Computed values

formula  symmetry  system  functional  remark  result  expt.
tetragonal BaGaGeZn$_2$  I4mm  -  vdW-DF3-opt2  -  volume per atom 21.5 Å³ per atom  -
orthorhombic C$_2$HfTa$_2$  Immm  -  r2SCAN meta-GGA  -  bulk modulus B$_0$ 229 GPa  -
C14H24Br3CoN4  P-1  -  r²SCAN+rVV10  -  C$_{44}$ 10.6 GPa; C$_{55}$ 11.6 GPa; C$_{66}$ 4.4 GPa; C$_{14}$ 1.3 GPa; C$_{15}$ 8.5 GPa; C$_{16}$ 0.3 GPa  -
orthorhombic tungsten(VI) oxide  Pbcm  O-site vacancy, 4d position, fractional coordinates 0.5, 0.74, 0.25  DD-RSH-CAM  further charges may be stable; The perfect crystal gains by a distortion that a defect or a carrier set off in another calculation, so it is probably unstable at 0 K, and these numbers are for the undistorted form  ZPL energy for hole capture by the +1 charge state 3.40 eV; Franck–Condon shift for hole capture at charge +1 0.38 eV; average phonon energy ⟨ħω⟩ for hole trapping at a defect of charge +1 98 meV; Huang–Rhys factor S (lower bound, hole capture, q = +1) 3.9; classical hole capture barrier from the configuration coordinate diagram (initial charge +1) 6.05 eV; PL peak position for radiative hole capture by the +1 charge state 3.02 eV  -
monoclinic Ag$_7$S$_6$Ta  Pc  -  r2SCAN meta-GGA  -  energy above the convex hull 8 meV atom⁻¹; crystal binding energy relative to isolated atoms 3.64 eV atom⁻¹; volumetric mass density 6.26 g/cm³; formation energy with SOC -0.372 eV atom⁻¹  -
orthorhombic yttrium trifluoride  -  substitutional Hf on the Y site  HSE06 hybrid DFT  -  300 K emission peak width (FWHM) for capture of a VBM hole by the 0 charge state 0.80 eV  -
hexagonal lanthanum trialuminide  P6$_3$/mmc  -  r2SCAN meta-GGA  -  volumetric mass density 4.32 g/cm³; formation energy with respect to competing phases 52 meV atom⁻¹; crystal binding energy relative to isolated atoms 4.11 eV atom⁻¹; total density of states (TDOS) at E$_F$ 0.47 per eV per atom  -
monoclinic AlLiNi$_3$O$_5$  C2/m  -  Boltzmann equation in r²SCAN+U  without scattering by spins  r2SCAN+U Boltzmann-transport phonon thermal conductivity anisotropy factor (highest/lowest direction) at T = 300 K 1.48; lowest directional κ$_L$ at 300 K (r2SCAN+U, phonon BTE) 8.96 W/m-K; orientation-averaged phonon thermal conductivity at T = 300 K from r²SCAN+U Boltzmann transport calculations 11.14 W/m-K  -
orthorhombic As$_3$SSc$_4$  Cmmm  -  r2SCAN meta-GGA  -  square root of the a-axis mean-square displacement of Sc at 298 K 0.082 Å; rms displacement u$_{rms}$ of Sc along [010] at T = 298 K 0.079 Å; rms vibrational amplitude of scandium in the c direction at 298 K 0.082 Å; square root of the a-axis mean-square displacement of As at 298 K 0.072 Å; rms displacement u$_{rms}$ of As along [010] at T = 298 K 0.070 Å; rms vibrational amplitude of arsenic in the c direction at 298 K 0.072 Å  -
In4AlSb5  R3m  -  HSE06 hybrid DFT  -  formation enthalpy -0.23 eV atom⁻¹  -
monoclinic Cl$_6$CrY  C2  -  r²SCAN+U+rVV10  -  μ_0M_s 0.17 T  -
cubic ClCs$_3$O$_4$S  P-43m  -  HSE06 hybrid DFT  -  volume per atom 28.6 Å³ per atom  -
trigonal Al$_2$CuHf$_2$Ni$_3$(11-20) surface  P3m1  slab thickness = 8.2 Å  HSE12s  -  electronic DOS in a window of about ±0.2 eV centered on the Fermi energy 0.492 states/eV per atom  -
monoclinic NiPt  Cm  -  r2SCAN meta-GGA  -  C$_{44}$ 108 GPa; C$_{55}$ 73.6 GPa; C$_{66}$ 78.6 GPa; C$_{15}$ -15.0 GPa; C$_{25}$ -7.4 GPa; C$_{35}$ 46.8 GPa  -
cubic Co$_4$PdTa  F-43m  -  r²SCAN + spin-orbit coupling  -  magnetic polarization J (spin only) 0.98 T  -
CeMnCl6  C2/m  -  r²SCAN+U+rVV10  -  m$_h$* at 7° from [101] 1.0 m_e; b-axis hole effective mass 2.4 m_e; m$_h$* at 7° from [10−1] 38 m_e  -
tetragonal zinc aluminum selenide  I-42m  (110) plane strained biaxially by -2%  HSE06 hybrid DFT  -  unit-cell parameter a 5.420 Å; lattice parameter c 11.16 Å; volumetric mass density 4.411 g/cm³; mean nearest-neighbour distance 2.403 Å; shortest Zn nearest-neighbour distance 2.449 Å; maximum distance from Zn to its first-shell neighbors 2.453 Å  unstrained ZnAl2Se4 (I-4): density = 4.37 g/cm³ (direct experimental density, not x-ray)
monoclinic Bi$_2$FrIn  C2/c  -  r²SCAN+rVV10  -  centroid of the occupied Bi 6p PDOS (E$_F$ = 0) -2.19 eV  -
rhombohedral Ac$_3$CeK$_4$S$_8$  R-3m  -  r²SCAN+rVV10  -  actinium electric field gradient (V$_{zz}$) 14.8 ×10²¹ V/m²; actinium electric field gradient (EFG) asymmetry parameter 0.26  -
triclinic F$_6$InTa  P1  -  r2SCAN meta-GGA  -  number of electrons in occupied 5s states per In atom 1.9; occupied In 5s band center relative to the valence band maximum -0.57 eV; number of electrons in occupied 5p states per In atom 0.3; occupied In 5p band center relative to the valence band maximum -4.64 eV; number of electrons in occupied 5d states per Ta atom 2.0; occupied Ta 5d band center relative to the valence band maximum -5.62 eV  -
tetragonal CuMgPd$_2$  P4/mmm  -  r2SCAN meta-GGA  -  electronic DOS in a window of about ±0.4 eV centered on the Fermi energy 0.260 states/eV per atom  -
tetragonal CoFe$_2$Pt  P4/mmm  -  r2SCAN meta-GGA  -  calculated band gap including spin-orbit coupling 0.00 eV  -
NdRh3Si2  Imma  -  r2SCAN meta-GGA  metallic, and in good metals electrons carry most of the heat  ratio of bulk modulus to shear modulus 1.82; speed of longitudinal sound waves 6.02 km s⁻¹; transverse speed of sound 3.39 km s⁻¹; average speed of sound 3.77 km s⁻¹; Debye temperature θ$_D$ 444 K; minimum lattice thermal conductivity κ$_{min}$ 1.1 W/m-K  -
hexagonal ordered Ba$_{0.75}$Sr$_{0.25}$  P-6m2  -  LDA (VWN)  -  electronic DOS in a window of about ±0.2 eV centered on the Fermi energy 1.607 states/eV per atom; mean Fermi velocity ⟨v$_F$⟩ 1.794 10⁵ m/s  -